Calculated properties

LaZn3Si2 in P6/mmm by PET-MAD-S 1.6 (machine-learned potential) → unit cell volume (6 atoms) 108.7 Å³
BeB2Se4 in I-42m, #121 by r2SCAN meta-GGA → unit cell volume (Z = 2) 236.3 Å³, volume per atom 16.88 Å³